Simulation summary

With PBEsol+DMFT, we obtain for Hf2Ir2Co2InAl (space group P-4m2) a γ_el of 40.776 mJ/(mol K²). Calculations on Ag₂CuPd₆V₃ (space group Cmmm, no. 65) with PBEsol+DMFT yield a γ_el of 35.87 mJ/(mol K²).